Compound  Symmetry  Functional  Remark  Net moment [μB/formula unit]
BaMoPO6  P312  PBEsol+SOC  another spin order may be lower  1.0
rutile CrO2  P42/mnm  r2SCAN  not the ground state  0.00
cristobalite-type BPO$_4$  I$\bar{4}$  HSE06  -  0.00
InWO3  Pn-3  r2SCAN  -  0.00
tetragonal HfPdMn  I4mm  PBEsol  -  0.00
rhombohedral Rb$_7$N$_{12}$Cl  R$\bar{3}$  r2SCAN  -  6.0
kaliochalcite (KCu$_2$H$_3$S$_2$O$_{10}$)  -  r2SCAN  -  0.00
orthorhombic LiRh$_3$O$_6$  Pnma  r2SCAN  the magnetic order is undecided  0.00
orthorhombic BaTiO$_3$  C222$_1$  r2SCAN  -  0.00
trigonal Y$_2$O$_2$Se  P$\bar{3}$m1  r²SCAN+rVV10  -  0.00
tetragonal Li$_2$InAlSe$_4$  I$\bar{4}$  r²SCAN+rVV10  -  0.00
hexagonal Al$_4$SiC$_4$  P6$_3$cm  r2SCAN  -  0.00
cubic AlN  F$\bar{4}$3m  r2SCAN  -  0.00
LiVO2  I41/amd  PBEsol  -  0.00
monoclinic Zr$_3$O$_7$  C2/m  r²SCAN+rVV10  -  0.00
monoclinic Tl$_2$Ge$_2$SiO$_5$  C2  HSE06  -  0.00
Ti3MnB4  Pmmm  r2SCAN  the magnetic order is undecided  0.00
rhombohedral CrMn$_3$Ge$_4$  R3  r2SCAN  another spin order may be lower  9.19
LaMg4Rh2  P42/mnm  r2SCAN  -  0.00
rhombohedral Sc$_2$Ge$_3$O$_9$  R$\bar{3}$c  HSE06  -  0.00
PtSnS  Pca21  r2SCAN  -  0.00
tetragonal TiW$_3$Cu  P4/nmm  r2SCAN  -  0.00
trigonal PdAs$_2$O$_6$  P$\bar{3}$1m  r2SCAN  -  0.00
V2GeC  P63/mmc  r2SCAN  -  0.00